Calculated properties

Task: estimate the r2SCAN meta-GGA result for the (1 0 1) surface plane of VSi2 (vanadium disilicide) in Ccce.
Answer: work function 4.7 eV
Experiment gives VSi2 (P6222) a work function of 3.2 eV (298 K).

Task: estimate the r2SCAN meta-GGA result for the (1 0 1) surface plane of Mg3Pd4In in I4/mmm (terminated by Mg over Pd, Mg, Pd and In).
Answer: work function 3.6 eV

Task: estimate the HSE06 hybrid DFT result for the (1 1 0) surface plane of LaYAgAl in P4mm (d_slab = 5.0 Å).
Answer: work function 3.0 eV

Task: estimate the SCAN+rVV10 result for the (0001) surface plane of Mo3InS3 in P63/m (d_slab = 8.8 Å).
Answer: work function 4.6 eV

Q: What does r2SCAN+rVV10 give for the (0 2 3) surface plane of MgNi2Bi4 in Cmcm (terminated by Bi over Bi, MgBi, Ni and NiBi)?
A: The work function is 3.9 eV.

Task: estimate the r2SCAN meta-GGA result for the (100) surface of Ni3Cu in P4/mmm (ending in half a plane of NiCu over 2 Ni).
Answer: work function 4.5 eV

Q: What does r2SCAN+rVV10 give for the (0 1 0) surface plane of Ag2Hg in Immm?
A: The work function is 4.4 eV.

Q: What does r2SCAN meta-GGA give for the (1 3 1) surface plane of Th3OsTe2 in C2/m?
A: The work function is 3.3 eV.

Q: What does r2SCAN meta-GGA give for the (1 3 1) surface plane of BaSrGa3 in Cmcm (terminated by Ga over Ga and Ba)?
A: The work function is 2.8 eV.

Q: What does DFT (PBEsol) give for the (110) surface of Ti2Pd2AlSb in I-42d (6.4 Å film)?
A: The work function is 4.2 eV.

Task: estimate the r2SCAN meta-GGA result for the (021) surface of Ca2Ni3Si5 in Ibam (no spin).
Answer: work function 4.0 eV

Q: What does r2SCAN meta-GGA give for the (101) surface of ErB2C2 in P4/mbm (ending in Er over BC)?
A: The work function is 2.7 eV.

Q: What does r2SCAN meta-GGA give for the (10-14) surface plane of Ta2Cr2C3 in R-3m?
A: The work function is 3.8 eV.

Q: What does rVV10 give for a sheet of Mn2Ga2Se5 (parallel-stacked bilayer, Se on top of Se)?
A: The work function is 4.2 eV.

Q: What does r2SCAN meta-GGA give for the (2 1 1) surface plane of CuPdOSe in P4/nmm (terminated by 2 Se over PdO)?
A: The work function is 5.0 eV.

Task: estimate the r2SCAN meta-GGA result for the (1 0 1) surface plane of Sr2Ir2In in C2/c.
Answer: work function 3.3 eV